According to vdW-DF3-opt1, SnGeAs₂ in I4̄2d has a unit-cell volume of 393.4 Å³ and a number of formula units Z of 4.
At the PET-OMat-S (machine-learned potential) level, GaAlNSb in Cc shows a cell volume (Z = 4) of 293.6 Å³ and a volume per atom of 18.35 Å³.
According to r2SCAN meta-GGA, Pd₁₄AgSn in P4/mmm has a volume of the unit cell (16 atoms) of 244.8 Å³.
At the r²SCAN-L level, cubic Laves phase YAl₂ shows a cell volume of 475.7 Å³, a number of atoms in the cell of 24 and a volume per atom of 19.82 Å³.
According to DFT (PBE), K₂S₃ in Cmc2₁ has a cell volume V (20 atoms) of 554.7 Å³.
At the HSE06+D3 level, Ca₂Al₂S₅ in P3̄m1 shows a cell volume V (9 atoms) of 202.4 Å³.
At the DFT (PBE) level, K4Pd2Sn9 in I4mm shows a cell volume V of 1071 Å³ and a number of atoms in the cell of 30.
According to HSE06 hybrid DFT, NaGaSi in P6₃/mmc has a cell volume (Z = 2) of 137.7 Å³.